Within HSE06+D3, TcMo2TaS8 in No. 63 is found to have a magnetization M of 0.00 μB per atom. Pd2S in P42/nnm was studied in DFT-r2SCAN, where its magnetization M equals 0.00 μB per atom.